Computed values

Co1 Mo1 [P4/mmm] by DFT (PBE) → volume of the conventional unit cell 80.15 Å³, number of atoms in the cell 6, volume per atom 13.36 Å³
Rb2Pd3Se4 [Fddd] by MACE-MPA-0 (machine-learned potential) → unit cell volume 2025 Å³, number of formula units Z 8
Al1 Cr2 N1 [P6₃/mmc] by PET-OMat-S (machine-learned potential) → volume of the unit cell 88.28 Å³, number of atoms in the cell 8
Al4PN3 [P-43m] by revPBE+D3(BJ) → unit cell volume 98.38 Å³, number of formula units Z 1